Simulation summary

| Compound | Symmetry | Theory | Result |
|---|---|---|---|
| BaZnSn2S6 | C2/c | r2SCAN+rVV10 | cell volume 1027 Å³; number of atoms in the cell 40 |
| Pb<sub>3</sub>Sn<sub>2</sub>Se<sub>5</sub> | #139 | MACE-MPA-0 (machine-learned potential) | cell volume 584.2 Å³; number of atoms in the cell 20 |
| ScTa<sub>3</sub>Nb<sub>5</sub> | #44 | PET-OMAD-S (machine-learned potential) | cell volume (18 atoms) 323.9 Å³ |
| Ti<sub>2</sub>MoGe<sub>2</sub> | #12 | DFT (r2SCAN) | cell volume 162.5 Å³; number of formula units Z 2 |